With rVV10, we obtain for hexagonal AgCu2Sn2 intermetallic [P-6m2] a volume of the conventional unit cell (Z = 1) of 103.8 Å³.
Calculations on monoclinic molybdenum chromium carbide (Mo2Cr2C3) [C2/m] with SevenNet-l3i5 (machine-learned potential) yield a volume of the conventional unit cell (Z = 2) of 152.9 Å³.
Calculations on orthorhombic hafnium platinum germanide (HfPtGe2) [Pmn2_1] with PBEsol yield a volume of the conventional unit cell (Z = 2) of 140.3 Å³.
With PBE, we obtain for orthorhombic zinc silicon nitride a volume of the conventional unit cell of 169.1 Å³ and a number of formula units Z of 4.
With HSE06, we obtain for CdI2-type palladium ditelluride a volume of the conventional unit cell of 73.35 Å³, a number of formula units Z of 1 and a volume per atom of 24.45 Å³.
Calculations on hexagonal Sc2PBi [P6_3/mmc] with PBEsol yield a volume of the conventional unit cell (Z = 2) of 173.2 Å³.
Calculations on triclinic C26H32Cl2MnN4O2 [P-1] with r2SCAN+rVV10 yield a volume of the conventional unit cell (67 atoms) of 602.3 Å³.
With r2SCAN, we obtain for tetragonal vanadium cobalt germanide (VCoGe2) [P4/nmm] a volume of the conventional unit cell (Z = 2) of 107.5 Å³ and a volume per atom of 13.44 Å³.
Calculations on tetragonal Mg2Ga5 intermetallic [I4/mmm] with r2SCAN yield a volume of the conventional unit cell (28 atoms) of 518.8 Å³ and a volume per atom of 18.53 Å³.
Calculations on orthorhombic HfZrAl6 intermetallic [Cmcm] with AM05 yield a volume of the conventional unit cell of 539.8 Å³, a number of formula units Z of 4 and a volume per atom of 16.87 Å³.
Calculations on orthorhombic potassium iodate (KIO3) [Pna2_1] with r2SCAN yield a volume of the conventional unit cell (Z = 4) of 355.6 Å³.
Calculations on TaVSi3C5 [P3m1] with PBEsol yield a volume of the conventional unit cell of 112.4 Å³ and a number of formula units Z of 1.
Calculations on tetragonal zirconium vanadium silicide (ZrVSi) [P4/nmm] with r2SCAN yield a volume of the conventional unit cell (6 atoms) of 97.86 Å³ and a volume per atom of 16.31 Å³.
With PBEsol, we obtain for Th2Cu [I4/mcm] a volume of the conventional unit cell (Z = 4) of 292.5 Å³.
Calculations on Pd4S [P-421c] with r2SCAN yield a volume of the conventional unit cell of 149.0 Å³, a number of atoms in the cell of 10 and a volume per atom of 14.90 Å³.
With r2SCAN+rVV10, we obtain for hexagonal AgSr2AsTe [P6_3/mmc] a volume of the conventional unit cell (Z = 2) of 292.2 Å³ and a volume per atom of 29.22 Å³.